Calculated properties

AlCuY2 in #123; PET-OMat-S (machine-learned potential); volume of the unit cell 89.12 Å³; number of atoms in the cell 4
Cu2GaInSe4 in #82; HSE06 hybrid DFT; volume of the unit cell 374.2 Å³; number of formula units Z 2; volume per atom 23.39 Å³
AlAsGa2P2 in #20; GFN1-xTB (tight binding); volume of the unit cell 536.0 Å³; number of atoms in the cell 24
AuCu2Ti in #216; DFT (PBEsol); volume of the unit cell (16 atoms) 223.8 Å³; volume per atom 13.98 Å³